Cs2NpI5Br (space group I4mm), 237Np Mössbauer spectrum by r2SCAN → Np isomer shift δ (vs. NpAl2) 1 mm/s
Tl2UNpS6 (space group P21/c), 237Np Mössbauer spectrum by r²SCAN+rVV10 → Np isomer shift δ (vs. NpAl2) -5 mm/s
CaNpP2 (space group R-3m), 237Np Mössbauer resonance by r2SCAN → Np isomer shift δ (vs. NpAl2) 0.00 mm/s